{"compound": "BaPd2Al5", "space_group": "Immm", "method": "MACE-MPA-0 (machine-learned potential)", "unit cell volume [Å³]": 320.3, "number of atoms in the cell": 16}
{"compound": "trirutile nickel tantalate", "method": "PET-OMat-S (machine-learned potential)", "unit cell volume (Z = 2) [Å³]": 209.9}
{"compound": "CsRbAu2Te2Se4", "space_group": "C2", "method": "PET-OMat-S (machine-learned potential)", "unit-cell volume [Å³]": 703.5, "number of atoms in the cell": 20}
{"compound": "BaGd₂CuO₅ (Gd211)", "space_group": "Pnma", "method": "LDA", "unit cell volume [Å³]": 478.8, "number of atoms in the cell": 36}
{"compound": "Be₁₀AlCl₃F₂₀", "space_group": "C2", "method": "r2SCAN", "volume of the conventional unit cell (Z = 2) [Å³]": 1031}
{"compound": "PdTa₂O₆", "space_group": "Immm", "method": "r2SCAN+rVV10", "cell volume V [Å³]": 437.4, "number of formula units Z": 4}
{"compound": "In₂AsSb", "space_group": "P3m1", "method": "PBEsol", "unit-cell volume [Å³]": 125.6, "number of formula units Z": 1, "volume per atom [Å³]": 31.40}
{"compound": "CdAu₃", "space_group": "Pm3̄m", "method": "PBEsol", "volume of the unit cell (Z = 1) [Å³]": 69.95}
{"compound": "Ta₂CrS₅Se", "space_group": "Cm", "method": "r2SCAN+D3(BJ)", "volume of the conventional unit cell (Z = 2) [Å³]": 349.2}
{"compound": "Cu₄SiO₆", "space_group": "I4̄2d", "method": "r2SCAN+U", "cell volume V [Å³]": 481.4, "number of atoms in the cell": 44, "volume per atom [Å³]": 10.94}
{"compound": "Nb₆BiSb", "space_group": "Pm3̄", "method": "PET-OMAD-S (machine-learned potential)", "volume of the conventional unit cell [Å³]": 146.8, "number of formula units Z": 1, "volume per atom [Å³]": 18.35}
{"compound": "TiMoN", "space_group": "I4̄m2", "method": "PBE", "volume of the conventional unit cell [Å³]": 144.8, "number of atoms in the cell": 12}
{"compound": "RbAlVF₆", "space_group": "Imma", "method": "r2SCAN+U", "unit cell volume (Z = 4) [Å³]": 515.2}
{"compound": "TiMo₅", "space_group": "P4/mmm", "method": "PBE", "cell volume (Z = 1) [Å³]": 94.90}
{"compound": "Pd5Cu", "space_group": "P4/mmm", "method": "OFR2", "unit cell volume [Å³]": 84.62, "number of atoms in the cell": 6}
{"compound": "InBi5", "space_group": "P-62m", "method": "MACE-MPA-0 (machine-learned potential)", "volume of the unit cell (6 atoms) [Å³]": 186.7}
{"compound": "ZrB (zirconium monoboride)", "space_group": "Pnma", "method": "r2SCAN", "unit cell volume [Å³]": 108.7, "number of formula units Z": 4}
{"compound": "Ti₃CrCN₃", "space_group": "Cm", "method": "r2SCAN", "volume of the unit cell [Å³]": 151.4, "number of formula units Z": 2}
{"compound": "Nb₂Ni₃Ga", "space_group": "P6₃/mmc", "method": "PBE", "cell volume [Å³]": 163.1, "number of atoms in the cell": 12}
{"compound": "Ti3RuSe6", "space_group": "R-3", "method": "r2SCAN", "cell volume V (hexagonal axes, 30 atoms) [Å³]": 589.8}
{"compound": "IrCu₇", "space_group": "P4/mmm", "method": "HSE12", "cell volume (8 atoms) [Å³]": 97.86}
{"compound": "Ca₅In₄Ge", "space_group": "P4/mmm", "method": "r2SCAN", "volume of the conventional unit cell [Å³]": 273.3, "number of formula units Z": 1, "volume per atom [Å³]": 27.33}
{"compound": "Cs₄B₉S₉", "space_group": "P1̄", "method": "r2SCAN", "cell volume (44 atoms) [Å³]": 1087}
{"compound": "half-Heusler ZrNiSb", "method": "r2SCAN", "conventional cell volume [Å³]": 228.5, "number of atoms in the cell": 12, "volume per atom [Å³]": 19.04}